Simulation summary

lanthanum(0001) (P6$_{3}$/mmc) on top of LSO(11-1) (C2/c), lattice match 2; r2SCAN+rVV10 (remark: this method failed a lab check: work of separation); interfacial work of separation: 1.38 J/m2
NiPdPt$_{2}$Zr$_{4}$ (Pm, monoclinic); PBEsol+DMFT; largest local d moment surviving at long times in the paramagnet: 0.059 μB; largest instantaneous d-shell magnetic moment: 1.044 μB; quasiparticle mass renormalization: 1.028
AlCa$_{2}$Ir$_{2}$Zn (Ibam, orthorhombic); r²SCAN; hyperbolic window width: 0.00 eV; mean imaginary part of the interband dielectric function from 800 to 2500 nm: 36
BaGa2Si2O8 (C2/c); r2SCAN+D4; unit cell dimension a: 13.458 Å; b: 13.210 Å; unit-cell parameter c: 8.717 Å; unit-cell angle β: 100.88 deg
As$_{2}$CaMgSr (Cmc2$_{1}$, orthorhombic); r2SCAN+rVV10 and r2SCAN; wavenumber of the most intense Raman band: 77 cm-1; percentage of the total Raman spectral area in the strongest line: 16; Raman efficiency (strongest line): 310 ×10⁻⁹ per cm per sr; Raman efficiency (total): 2000 ×10⁻⁹ per cm per sr; mean ε$_{∞}$: 7.73
KScS2 (R-3m); r2SCAN+rVV10; density: 2.71 g/cm³; decomposition energy (negative if stable): -102 meV/atom; cohesive energy E$_{c}$: 4.88 eV per atom
MnAuZn2 (I-4m2), (100) surface, 4.0 Å film; HSE (remark: doubtful); DOS spin polarization near E$_{F}$: 2.83 %
B$_{2}$BeO$_{4}$ (I-42d, tetragonal); HSE; net magnetization: 0.00 Bohr magnetons per atom